Simulation summary

formula & symmetry & system & functional & result \\
\hline
Ti2TcAl & Fm-3m & - & r2SCAN & density 5.97 g/cm³; cohesive energy 5.32 eV/atom; states at Fermi level 0.354 per eV per atom \\
ordered Cd0.5Zn0.5 & Fd-3m & - & PBEsol & volume 18 Å³/atom \\
BaZn2O3 & Immm & - & r2SCAN & volume 13 Å³/atom \\
K3OF & R-3 & - & r2SCAN & density 2.20 g/cm³; cohesive energy 3.07 eV/atom \\
ordered LaSb0.2As0.8 & P4/nmm & - & r2SCAN+rVV10 & volume 31 Å³/atom \\
CdI2-type HfS2 & - & two-dimensional (2D) nanosheet, 1-layer slab & LDA & cleavage energy 0.2 J/m2 \\
Gd2MgSe4 & I-42d & - & r2SCAN & largest atomic moment 6.98 μB; magnetisation 0.00 T; lead of parallel spins over the best other order -1 meV per magnetic atom \\
Fe7As & Im-3m & transition: Curie & r2SCAN linear response, mean field & mean-field Curie temperature by linear response 2461 K \\
K3InSbAs & Pmc21 & - & HSE06 with spin-orbit coupling & share of the conduction edge's spins on one axis in HSE06 98 %; spin splitting at the conduction edge in HSE06 0.000 meV; band gap with spin-orbit coupling in HSE06 0.37 eV; share of the valence edge's spins on one axis in HSE06 98 %; spin splitting at the valence edge in HSE06 0.000 meV; Rashba coefficient of the conduction edge in HSE06 0.29 eV Å \\
BaThAsTe & R3m & - & r2SCAN+rVV10 & width of the hyperbolic range of photon energy 0.00 eV; chroma C* 10; lightness L* 59; redness a* -9; yellowness b* -3; least plasma energy over polarisations 2.94 eV \\
HfPtS2Se2 & P2/m & +1.12% shear strain between [001] and [010] & r2SCAN+rVV10 & calculated band gap 0.7 eV \\
K3Ag3As2 & R-3m & - & r2SCAN+rVV10 & shear modulus 14 GPa; Young's modulus 35 GPa \\